First-principles data

When V₅O₁₂ (P1, no. 1) is calculated with r2SCAN+U, the effective density of valence states at 300 K is 8.8e+19 per cm³, the distance to the next valence band of its spin is 1.26 eV and the distance to the valence top of the other spin is 1.42 eV.
When Fr2NaGdCl6 (Fm-3m) is calculated with r2SCAN+rVV10, the effective density of valence states at 300 K is 7.4e+20 per cm³, the distance to the next valence band of its spin is 0.00 eV and the distance to the valence top of the other spin is 0.00 eV.
We ran r2SCAN+U on BiVSbO6 (C2/c) and found that its effective density of valence states at 300 K is 2.5e+19 per cm³, its distance to the next valence band of its spin is 0.25 eV and its distance to the valence top of the other spin is 0.75 eV.
When K₃Tl₃MnBr₈ (R-3m, no. 166) is calculated with r2SCAN+U+rVV10, the effective density of valence states at 300 K is 2.7e+19 per cm³, the distance to the next valence band of its spin is 0.13 eV and the distance to the valence top of the other spin is 0.02 eV.
We ran r2SCAN+rVV10 on K2CeScS4 (P2/m) and found that its effective density of valence states at 300 K is 1.2e+21 per cm³, its distance to the next valence band of its spin is 1.95 eV and its distance to the valence top of the other spin is 1.99 eV.
We ran r2SCAN+U on SrCrAsO₆ (P312, no. 149) and found that its effective density of valence states at 300 K is 7.4e+19 per cm³, its distance to the next valence band of its spin is 0.93 eV and its distance to the valence top of the other spin is 0.91 eV.
When MgPaI₆ (C2/m, no. 12) is calculated with r2SCAN+rVV10, the effective density of valence states at 300 K is 2.5e+21 per cm³, the distance to the next valence band of its spin is 1.14 eV and the distance to the valence top of the other spin is 1.17 eV.
When FrBa₂Ni₂F₉ (R3m, no. 160) is calculated with r2SCAN+U, the effective density of valence states at 300 K is 2.8e+20 per cm³, the distance to the next valence band of its spin is 0.00 eV and the distance to the valence top of the other spin is 0.19 eV.